Simulation summary

compound & symmetry & functional & result \\
\hline
Pt-Li-Cu compound Pt7LiCu4 & #25 & SevenNet-0 (machine-learned potential) & cell volume V 172.2 Å³; number of formula units Z 1; volume per atom 14.35 Å³ \\
tin magnesium oxide (SnMgO2) & #129 & DFT-LDA & cell volume V 111.4 Å³; number of formula units Z 2 \\
CoPd5Si3 & I-4m2 & vdW-DF-cx & cell volume V 264.8 Å³; number of formula units Z 2 \\
Zn-Al compound Zn2Al3 & #12 & MACE-MPA-0 (machine-learned potential) & cell volume V 161.4 Å³; number of formula units Z 2 \\
Ni-Au-Sn compound NiAu4Sn10 & #166 & DFT (PBEsol) & cell volume V (hexagonal axes, 45 atoms) 1071 Å³ \\
barium lutetium oxide (BaLu2O4) & #63 & hybrid DFT (HSE06) & cell volume V 422.2 Å³; number of atoms in the cell 28 \\
CdZrCSe & #156 & PET-OMAD-S+D3(BJ) (machine-learned potential) & cell volume V (Z = 1) 84.34 Å³; volume per atom 21.09 Å³ \\
ScZr2Pd2 & P4/mbm & DFT (r2SCAN) & cell volume V 198.2 Å³; number of atoms in the cell 10; volume per atom 19.82 Å³ \\